Computed values

Task: estimate the DFT-r2SCAN result for PdCoNb (Cmcm, No. 63).
Answer: nearest neighbours (Nb–Co) 2.55 Å and nearest neighbours (Co–Pd) 2.68 Å

Q: What does r2SCAN+rVV10 give for NaClO4·2H2O (P-1)?
A: The volume is 10.7 Å³/atom.

Q: What does r2SCAN+D3(BJ)-ATM give for YGe₂NbO₆(010) (Amm2, No. 38) (6.2 Å film)?
A: The surface electron affinity is 3.15 eV.

Task: estimate the DFT-r2SCAN result for GaCo₃Ti₂ (P3̄m1, No. 164).
Answer: mean Bader charge (Ti) 1.36 e, mean Bader charge (Co) -0.89 e and mean Bader charge (Ga) -0.05 e

Q: What does DFT-r2SCAN give for the O interstitial (Oᵢ) in Hf₂GeAs (P6₃/mmc, No. 194)?
A: The binding energy of one added O atom is 2.40 eV, the volume that one added O atom takes up is 8.2 Å³ and the change of the cell's net moment with one O atom added is 0.00 μB.

Task: estimate the r2SCAN+rVV10 result for Pbcn W2C(101) on P63/mmc MnTe(0001) (remark: this method failed a lab check: work of separation).
Answer: work of separation 2.03 J/m²

Q: What does r2SCAN+U give for Mn2PaNbO8 (P1)?
A: The mean electron effective mass is 2.70 m_e.

Task: estimate the DFT-r2SCAN result for WNi3 (I4/mmm) (remark: metallic, and in good metals electrons carry most of the heat).
Answer: electronic thermal conductivity by Wiedemann Franz at 300 K 34 W/(m K), bulk over shear modulus 2.54, longitudinal sound speed 5.69 km/s, transverse sound speed 2.89 km/s, mean sound speed 3.24 km/s, Debye temperature 427 K and minimum lattice thermal conductivity 1.2 W/(m K)

Task: estimate the r2SCAN+rVV10 result for GaAuCu₂Te₄(101) (I4̄2m, No. 121) (terminated by half a layer of Au, with Te beneath).
Answer: surface energy 0.52 J/m2

Task: estimate the r2SCAN+rVV10 result for ErSCl (Pmmn, No. 59) (at 300 K).
Answer: median speed (heat carriers along the worst direction) 0.99 km/s and median lifetime (heat carriers along the worst direction) 34 ps

Q: What does r2SCAN+rVV10 give for Ba4Ge3S9Cl2 (P63)?
A: The calculated band gap is 3.05 eV.
When Ba4Ge3S9Cl2 (P63) is measured, the band gap is 2.91 eV (hexagonal).

Q: What does r2SCAN+rVV10 give for P6̄2m Pd₂Ge(112̄1) on top of P6̄2m Pd₂Si(112̄1)?
A: The work of separation is 3.12 J/m², the shortest distance across is 2.39 Å and the contact potential is -0.148 eV.

Q: What does DFT-r2SCAN give for Ir₂Y₅ (C2/c, No. 15)?
A: The mean Bader charge (Y) is 1.27 e and the mean Bader charge (Ir) is -3.18 e.

Task: estimate the DFT-r2SCAN result for Mo₃N₂ (R3̄c, No. 167).
Answer: volume 11.3 Å³/atom

Q: What does DFT-HSE06 give for NiPt₂Mg (P4/mmm, No. 123) (spins ferromagnetic)?
A: The calculated band gap is 0.00 eV.

Q: What does DFT-r2SCAN give for interstitial O (Oᵢ) in melt-quenched amorphous O-Te (33.3 at.% Te, balance O) (mean over sites, Fermi level at the valence band's top, against O2 molecules) (remark: the same calculation in HSE06 failed its lab check; a learned potential made the glass)?
A: The formation energy (charge +1) is -0.21 eV, the formation energy (charge 0) is 0.00 eV, the formation energy (charge -1) is 1.56 eV and the formation energy (charge -2) is 2.18 eV.

Task: estimate the r2SCAN+rVV10 with HSE06 band edges result for the R3̄m RbLuSe₂(101̄4)/Pnnm InS(010) heterointerface.
Answer: valence offset (film less substrate) 0.26 eV and conduction offset (film less substrate) 1.03 eV

Task: estimate the HSE06 with spin–orbit coupling result for holes in the valence band of TaCu₂TlS₄ (Ama2, No. 40).
Answer: Seebeck coefficient at 600 K (doping 1e+18 per cm³) 721 μV/K, Seebeck coefficient at 600 K (doping 1e+19 per cm³) 523 μV/K, Seebeck coefficient at 600 K (doping 1e+20 per cm³) 327 μV/K and Seebeck coefficient at 600 K (doping 1e+21 per cm³) 148 μV/K

Task: estimate the DFT-r2SCAN result for RhTl₂Li₃O₆ (C2/m, No. 12).
Answer: formation energy -1.33 eV/atom

Task: estimate the DFT-r2SCAN result for LaMg2AuGe (I4mm).
Answer: shear modulus 41.6 GPa, Young's modulus 104 GPa, Poisson ratio 0.25, density 6.69 g/cm³, hydrostatic bulk modulus 70.7 GPa and universal anisotropy index 0.03

Q: What does DFT-HSE06 give for TiInF₅ (Immm, No. 71)?
A: The calculated band gap is 2.38 eV.

Task: estimate the DFT-r2SCAN result for Fe₆Si₂B (P6̄2m, No. 189).
Answer: rms displacement at 298 K (Fe, c) 0.062 Å, rms displacement at 298 K (Fe, perpendicular to c) 0.070 Å, rms displacement at 298 K (Si, c) 0.079 Å, rms displacement at 298 K (Si, perpendicular to c) 0.063 Å, rms displacement at 298 K (B, c) 0.068 Å and rms displacement at 298 K (B, perpendicular to c) 0.084 Å

Q: What does DFT-r2SCAN give for InCa₂LiO₄ (P2/m, No. 10)?
A: The nearest neighbours (In–O) is 2.15 Å, the nearest neighbours (Li–O) is 2.19 Å and the nearest neighbours (Ca–O) is 2.31 Å.

Q: What does DFT-r2SCAN give for TiAlYSrO₆ (P4₂/n, No. 86)?
A: The calculated band gap is 3.53 eV.

Q: What does DFT-r2SCAN give for ZrMgSc₂ (R3m, No. 160)?
A: The states at the Fermi level is 0.83 per eV per atom.

Q: What does DFT-HSE06 give for Y₂SrTe₄ (P2/m, No. 10)?
A: The lattice constant a is 7.540 Å, the lattice constant b is 4.448 Å, the lattice constant c is 8.076 Å, the density is 4.987 g/cm³, the mean distance to the nearest neighbour is 3.092 Å and the β of the conventional cell is 107.5 °.

Task: estimate the r2SCAN+rVV10 result for PdLaBr (P3̄m1, No. 164).
Answer: nearest neighbours (Pd–Pd) 2.66 Å, nearest neighbours (La–Pd) 2.96 Å and nearest neighbours (La–Br) 3.12 Å

Task: estimate the r2SCAN+rVV10 result for PbS3 (P21/m).
Answer: mean electron effective mass 0.27 m_e

Task: estimate the r2SCAN+rVV10 result for ErTl₃Br₆ (C2, No. 5).
Answer: distance to the next valence band 0.19 eV

Task: estimate the DFT-r2SCAN result for the (101) surface of ZnGa2TiN4 (I-42m).
Answer: surface energy 2.15 J/m2

Q: What does DFT-r2SCAN give for Ga₂Co₃Ge (Cmmm, No. 65)?
A: The net magnetic moment is 0.32 μB/atom.

Task: estimate the DFT-PBEsol result for YLa₃O (Pm3̄m, No. 221) (at 1 GPa).
Answer: calculated band gap 0.00 eV